Computed values

Task: estimate the DFT-r2SCAN result for Ag₃SiP₇ in P2₁/m, #11.
Answer: volume of the unit cell 412.7 Å³, number of formula units Z 2 and volume per atom 18.76 Å³

Q: What does DFT-r2SCAN give for Nb2IrPd in P4/mmm?
A: The volume of the unit cell (4 atoms) is 64.00 Å³ and the volume per atom is 16.00 Å³.

Q: What does r2SCAN+D3(BJ) give for titanium tritelluride in P2₁/m, #11?
A: The volume of the unit cell is 216.5 Å³ and the number of formula units Z is 2.

Q: What does DFT-r2SCAN give for Ti₃B₂N₂ in R3̄m, #166?
A: The volume of the unit cell (hexagonal axes) is 190.5 Å³, the number of atoms in the cell is 21 and the volume per atom is 9.070 Å³.

Task: estimate the DFT-r2SCAN result for Na₂BeSi₅O₁₂ in C2, #5.
Answer: volume of the unit cell 392.4 Å³, number of formula units Z 2 and volume per atom 9.810 Å³

Q: What does EAM (force field) give for the Fe-Co-Pd-Ni compound Fe₃CoPdNi in Amm2, #38?
A: The volume of the unit cell (Z = 2) is 145.5 Å³.

Task: estimate the r2SCAN+rVV10 result for PbSO3 in R3m.
Answer: volume of the unit cell (hexagonal axes, Z = 3) 230.5 Å³

Q: What does SevenNet-0 (machine-learned potential) give for Ag₄CTe₆O in P6̄2m, #189?
A: The volume of the unit cell is 306.6 Å³, the number of atoms in the cell is 12 and the volume per atom is 25.55 Å³.

Q: What does SevenNet-0 (machine-learned potential) give for bismuth pyrotitanate in C2/m, #12?
A: The volume of the unit cell is 350.4 Å³ and the number of atoms in the cell is 22.

Task: estimate the GFN1-xTB (tight binding) result for WZ indium arsenide.
Answer: volume of the unit cell 112.4 Å³ and number of formula units Z 2

Task: estimate the rev-vdW-DF2 result for BaZn₂As₂ (barium zinc arsenide) in P4/mmm, #123.
Answer: volume of the unit cell (Z = 1) 115.6 Å³ and volume per atom 23.13 Å³

Task: estimate the GFN1-xTB (tight binding) result for CoAuNi₂Si₄ (cobalt gold nickel silicide) in Pm, #6 (remark: doubtful: it relaxed to a cell whose proportions differ from the given one's by over 8%).
Answer: volume of the unit cell 113.9 Å³ and number of atoms in the cell 8

Q: What does vdW-DF-C09 give for the Ag-Cu-In compound Ag₂CuIn in P4/mmm, #123?
A: The volume of the unit cell is 67.23 Å³, the number of atoms in the cell is 4 and the volume per atom is 16.81 Å³.

Q: What does HSE06+D3 give for C36H30Te6 in P-1?
A: The volume of the unit cell (72 atoms) is 905.1 Å³ and the volume per atom is 12.57 Å³.

Q: What does r2SCAN+D3(BJ)-ATM give for Ga₂Al₂PN₃ in Pmm2, #25?
A: The volume of the unit cell (8 atoms) is 102.0 Å³.

Task: estimate the DFT-r2SCAN result for the Pd-Ag-Zn compound Pd₂Ag₂Zn in I4/mmm, #139.
Answer: volume of the unit cell (Z = 2) 154.4 Å³

Task: estimate the DFT-PBE result for C15 NaAu₂.
Answer: volume of the unit cell 508.0 Å³ and number of formula units Z 8

Task: estimate the DFT-PBEsol result for the Ta-Nb-Co compound TaNbCo₄ in P6̄m2, #187.
Answer: volume of the unit cell (12 atoms) 146.2 Å³

Q: What does DFT-r2SCAN give for Mg₂ZnWO₆ (magnesium zinc tungsten oxide) in R3, #146?
A: The volume of the unit cell (hexagonal axes) is 315.3 Å³ and the number of formula units Z is 3.

Q: What does DFT (LDA) give for MoSi2-type HfPd₂?
A: The volume of the unit cell is 95.11 Å³ and the number of formula units Z is 2.

Q: What does DFT-r2SCAN give for CaMn₂Si₂C in P4/mmm, #123?
A: The volume of the unit cell (Z = 1) is 85.98 Å³ and the volume per atom is 14.33 Å³.

Task: estimate the r2SCAN+rVV10 result for CuBS2 in I-42d.
Answer: volume of the unit cell 222.7 Å³ and number of formula units Z 4

Task: estimate the WC result for cubic BaSnO3 in Pm-3m.
Answer: volume of the unit cell 70.10 Å³, number of formula units Z 1 and volume per atom 14.02 Å³

Task: estimate the r2SCAN+rVV10 result for KNaAl₂S₄ (potassium sodium aluminum sulfide) in P2₁, #4.
Answer: volume of the unit cell 366.7 Å³ and number of formula units Z 2